{"compound": "Y₂Ag₇O₂Br₇Cl₂", "space_group": "P4/nmm, no. 129", "method": "r²SCAN", "computed E_g (direct) [eV]": 2.78}
{"compound": "HfZrC", "space_group": "Imma, no. 74", "method": "r²SCAN", "shear modulus [GPa]": 77, "E [GPa]": 196}
{"compound": "BaAgAu₂Sn", "space_group": "I4̄m2, no. 119", "method": "r²SCAN", "computed bandgap [eV]": 0.0}
{"compound": "Cs₂AgNpI₆", "space_group": "P3̄m1, no. 164", "method": "r2SCAN+rVV10", "distance to the convex hull [meV/atom]": 0.0, "cohesive energy [eV/atom]": 3.20, "density [g/cm³]": 5.31, "E_form (SOC) [eV/atom]": -1.331}
{"compound": "Sr₂ScVO₆", "space_group": "Fm3̄m, no. 225", "method": "r²SCAN", "n-type DOS effective mass [m₀]": 4.0, "N_c at room temperature [per cm³]": 2e+20, "energy separation to the next conduction band [eV]": 0.00, "effective mass of holes [m₀]": 2.0, "density-of-states mass m_d* for holes [m₀]": 5.5, "N_v at room temperature [per cm³]": 3.2e+20}
{"compound": "LiNH₂SO₃", "space_group": "Pca2₁, no. 29", "method": "r²SCAN", "distance to the convex hull [meV/atom]": 78, "cohesive energy [eV/atom]": 4.05, "density [g/cm³]": 2.02}
{"compound": "Li3YSc2Se6", "space_group": "C2/m", "method": "r²SCAN", "distance to the convex hull [meV/atom]": 6, "cohesive energy [eV/atom]": 4.54, "density [g/cm³]": 4.33}
{"compound": "I41md NbAs(001) on P6422 TaSi2(10-10), fit 2", "method": "r2SCAN+rVV10", "closest atomic contact across the interface [Å]": 2.49}
{"compound": "Tl₅I₂Br₃", "space_group": "C2/m, no. 12", "method": "r2SCAN+rVV10", "distance to the convex hull [meV/atom]": 41, "cohesive energy [eV/atom]": 2.73, "density [g/cm³]": 6.57, "E_form (SOC) [eV/atom]": -0.738}
{"compound": "ScNiPt₄Ga₂", "space_group": "P4/mmm, no. 123", "method": "r²SCAN", "remark": "metallic, and in good metals electrons carry most of the heat", "bulk-to-shear modulus ratio": 3.15, "longitudinal sound velocity [km/s]": 4.40, "speed of sound (transverse waves) [km/s]": 2.08, "average acoustic velocity [km/s]": 2.34, "Debye temperature (Θ_D) [K]": 284, "minimal lattice thermal conductivity (k_min) [W m-1 K-1]": 0.79}
{"compound": "a-Si-Na-Al-O (cation ratio Si:Na:Al = 53:26:21)", "method": "r2SCAN+rVV10", "remark": "a learned potential made the glass", "density [g/cm³]": 2.360, "E [GPa]": 58.132, "⟨CN_cation⟩": 4.340, "average distance between bonded atoms [Å]": 1.918, "energy of formation ΔE_f [eV/atom]": -2.920}
{"compound": "Zr₂MnNi₉", "space_group": "P4/mmm, no. 123", "method": "r²SCAN", "logarithmic derivative of the magnetic moment with respect to volume": 0.95, "K [GPa]": 182}